Computed values

Task: estimate the EAM (force field) result for Ti5Ni4Pt [P4/mmm] (remark: doubtful: it relaxed to a cell whose proportions differ from the given one's by over 8%).
Answer: volume of the unit cell (10 atoms) 145.8 Å³

Q: What does WC give for InAlSbAs [Pmm2]?
A: The volume of the unit cell is 113.3 Å³ and the number of atoms in the cell is 4.

Q: What does PET-OMat-S (machine-learned potential) give for TiAl3 [P63/mmc]?
A: The volume of the unit cell is 127.5 Å³, the number of formula units Z is 2 and the volume per atom is 15.94 Å³.

Q: What does r²SCAN give for La6Ni2N [P2_1/c]?
A: The volume of the unit cell is 486.9 Å³, the number of formula units Z is 2 and the volume per atom is 27.05 Å³.